Computed values

At the r2SCAN+rVV10 level, bismuth sulphide(010) [P2$_{1}$/c, monoclinic] shows a surface ionization energy of 5.4 eV.

According to HSE06, BaCuScTe$_{3}$(130) [Cmcm, orthorhombic] (Cu-terminated, with Ba beneath, from the bulk band edges) has a surface ionization energy of 4.1 eV.

At the r²SCAN level, bixbyite holmium sesquioxide(110) (HoO$_{2}$-terminated, with O, 2 Ho, O, HoO$_{2}$ and Ho$_{4}$O$_{6}$ beneath, from the bulk band edges) (remark: 4f levels left out) shows a surface ionization energy of 5.4 eV.

According to HSE06, the (100) surface of CaMgP2O7 [P-1] (ending in O over O, from the bulk band edges) has a surface ionization energy of 9.3 eV.

According to r²SCAN, LiAgO$_{2}$(100) [P2$_{1}$/c, monoclinic] has a surface ionization energy of 4.5 eV.

According to HSE06, BaAg$_{2}$O$_{2}$(001) [I4$_{1}$/amd, tetragonal] (terminated by half a plane of Ag, with O beneath, from the bulk band edges) has a surface ionization energy of 4.7 eV.

According to r2SCAN+rVV10, K$_{3}$NbS$_{4}$(001) [Pnma, orthorhombic] (S-terminated, with 2 K beneath, from the bulk band edges) has a surface ionization energy of 4.2 eV.

At the HSE06 level, BeSnSb$_{2}$(101) [I-42d, tetragonal] (Sn-terminated, with Sb beneath, from the bulk band edges) shows a surface ionization energy of 4.5 eV.

According to HSE06, HgCdTe$_{2}$(010) [Pmn2$_{1}$, orthorhombic] (HgTe-terminated, with HgTe beneath, from the bulk band edges) has a surface ionization energy of 5.4 eV.

According to r²SCAN, the (100) surface of BaErAgS3 [C2/m] (remark: 4f levels left out) has a surface ionization energy of 4.8 eV.

At the HSE06 level, LuBiO$_{3}$(100) [Pnma, orthorhombic] (terminated by 2 O, with BiO, 2 Lu, BiO, 2 O, 2 O and BiO beneath, from the bulk band edges) shows a surface ionization energy of 6.4 eV.

At the SG4 level, Sr$_{2}$ZrSnO$_{6}$(010) [P2$_{1}$/c, monoclinic] (8.7 Å film) shows a surface ionization energy of 5.7 eV.

At the HSE06 level, Ga$_{5}$P$_{2}$Sb$_{3}$(100) [Imm2, orthorhombic] (8.3 Å film) shows a surface ionization energy of 5.3 eV.

At the r²SCAN level, Hf$_{2}$(CN$_{2}$)N$_{2}$(01-11) [P-3m1, trigonal] (N-terminated, with N and Hf$_{2}$C beneath, from the bulk band edges) shows a surface ionization energy of 5.8 eV.

At the HSE06 level, barium iron tantalate(110) [Fm-3m, cubic] (terminated by half a plane of O, with Ba$_{2}$FeTaO$_{2}$ beneath, from the bulk band edges) shows a surface ionization energy of 7.1 eV.

According to r²SCAN, barium metavanadate(001) [C222, orthorhombic] has a surface ionization energy of 5.6 eV.

According to GAM, the (110) surface of HgGeSb2 [I-42d] (9.0 Å film) has a surface ionization energy of 4.5 eV.

According to HSE06, the (101) face of hardystonite (Ca$_{2}$ZnSi$_{2}$O$_{7}$) (terminated by O (out of 3 O), with Ca, 2 O (out of 3 O) and Si beneath, from the bulk band edges) has a surface ionization energy of 7.4 eV.

At the r²SCAN level, the (001) surface of CaRuO4 [Pbcn] (ending in O over O and CaRu, from the bulk band edges) shows a surface ionization energy of 6.3 eV.

According to r2SCAN+U, pseudobrookite iron(III) titanate(001) (Fe-terminated, with O beneath, from the bulk band edges) has a surface ionization energy of 5.9 eV.

At the HSE06 level, manganese fluorotitanate(110) [Fm-3m, cubic] (terminated by 2 F, with MnTiF$_{2}$ beneath, from the bulk band edges) shows a surface ionization energy of 8.4 eV.

According to HSE06, Sc$_{4}$S$_{5}$Se(010) [C2/m, monoclinic] (7.4 Å film) has a surface ionization energy of 6.7 eV.

At the r²SCAN level, the (110) surface of La3VO6 [Cmc21] shows a surface ionization energy of 1.9 eV.

At the HSE06 level, NaPr$_{2}$OsO$_{6}$(001) [P2$_{1}$/c, monoclinic] (terminated by half a plane of Pr, with O beneath, from the bulk band edges) (remark: 4f levels left out) shows a surface ionization energy of 3.5 eV.

According to r2SCAN+rVV10, KAlH$_{4}$P$_{4}$O$_{14}$(010) [P-1, triclinic] (terminated by half a plane of KH$_{2}$, with O beneath, from the bulk band edges) has a surface ionization energy of 6.6 eV.

At the HSE06 level, a 2D sheet of tungstyl chloride [Cc, monoclinic] (1 layer) shows a surface ionization energy of 9.0 eV.

At the HSE06 level, GaAl$_{3}$P$_{4}$(210) [P-43m, cubic] (terminated by half a plane of GaAl, with 2 P beneath, from the bulk band edges) shows a surface ionization energy of 5.9 eV.

At the HSE06 level, weberite Na$_{2}$NiCrF$_{7}$(010) (terminated by Na (out of NaNiF), with 2 F beneath, from the bulk band edges) shows a surface ionization energy of 6.1 eV.

At the HSE06 level, RbSbBrF$_{3}$(1-10) [P-1, triclinic] (F-terminated, with Sb beneath, from the bulk band edges) shows a surface ionization energy of 6.7 eV.

At the HSE06 level, In$_{3}$(PO$_{4}$)$_{2}$(100) [I-43d, cubic] (terminated by half a plane of O, with P, 2 O, 3 In, 2 O, P, 4 O and P beneath, from the bulk band edges) shows a surface ionization energy of 7.7 eV.

At the HSE06 level, the (130) surface of SrLaCuSe3 [Cmcm] (ending in Cu over SrSe, from the bulk band edges) shows a surface ionization energy of 4.7 eV.

At the HSE06 level, TiSn$_{3}$O$_{8}$(011) [Immm, orthorhombic] (terminated by 2 O, with TiSn beneath, from the bulk band edges) shows a surface ionization energy of 8.8 eV.